Computed values

| Crystal | Symmetry | Case | Functional | Result | measured |
|---|---|---|---|---|---|
| Ba5Sb3 | No. 193 | - | r2SCAN+rVV10 | mean on site force constant (Ba) 47 N/m; mean on site force constant (Sb) 57 N/m | - |
| MnSnSe4 | No. 10 | at 600 kelvin | r2SCAN+rVV10 | median speed (heat carriers along the best direction) 2.0 km/s; median lifetime (heat carriers along the best direction) 9.3 ps | - |
| MnIn2SnO6 | No. 146 | - | r2SCAN+U | energy above hull 17 meV/atom; density 6.69 g/cm³; formation energy with spin-orbit coupling -1.940 eV/atom | - |
| BaMn(SeO4)2 | No. 148 | at 300 kelvin | r2SCAN+U | lattice thermal conductivity within one 100 nm grain (a) 1.8 W/(m K); lattice thermal conductivity within one 100 nm grain (b) 1.8 W/(m K); lattice thermal conductivity within one 100 nm grain (c) 1.3 W/(m K) | - |
| ZrTi4Se10 | P-3m1 | on the lattice of ZrTi4S10 | r2SCAN+D3(BJ) | mean distance to the nearest neighbour 2.533 Å; mean distance from the Se site to its 3 nearest neighbours 2.533 Å | - |
| Tl4Sb4TeS7 | No. 1 | (201) slab | r2SCAN+rVV10 | surface energy 0.3 J/m² | - |
| Kr | No. 194 | - | PBEsol+D3(BJ) | calculated smallest direct gap 7.154 eV | Kr (solid, Fm-3m): band gap = 11.7 eV (20 K, optical absorption) |
| LiMnVO4 | Cmcm | - | r2SCAN+U | electron mass (along a) 3.3 m_e; electron mass (along b) 12 m_e; electron mass (along c) 18 m_e | - |
| AlTe | No. 12 | at 300 kelvin | r2SCAN+rVV10 | lattice thermal conductivity within one 100 nm grain (a) 1.1 W/(m K); lattice thermal conductivity within one 100 nm grain (b) 7.1 W/(m K); lattice thermal conductivity within one 100 nm grain (c) 1.4 W/(m K) | - |
| TaWO4 | No. 8 | sheet, 2 monolayers | DFT (r2SCAN) | work function 7.3 eV | - |
| LiTiNiAl | No. 216 | - | DFT (r2SCAN) | mean Bader basin volume (Li) 2.9 Å³; mean Bader basin volume (Ti) 11.5 Å³; mean Bader basin volume (Ni) 25.0 Å³; mean Bader basin volume (Al) 11.9 Å³ | - |
| RuGa | C2/m | - | DFT (r2SCAN) | unscreened plasma energy of free electrons 4.28 eV; least unscreened plasma energy over polarisations 3.18 eV; lowest plasmon 19.82 eV; plasmonic quality −ε1/ε2 at 633 nm 0.02; sunlight absorbed by an opaque piece 39 %; daylight through a 10 nm film 17 % | - |